[HSE06] Ba2SrSeO6 [Fm-3m]: calculated lowest direct bandgap = 4.77 eV, density = 6.12 g/cm3, energy above the convex hull of competing phases = -17 meV per atom
[r²SCAN+rVV10] K2TlCl3 [P4/mmm]: calculated lowest direct bandgap = 4.40 eV
[r2SCAN] SrMgTiO4 [Cmc2_1]: calculated lowest direct bandgap = 2.62 eV
[HSE06] KNbSe3 [Cmc2_1]: calculated lowest direct bandgap = 0.39 eV, density = 4.25 g/cm3, energy above the convex hull of competing phases = 42 meV per atom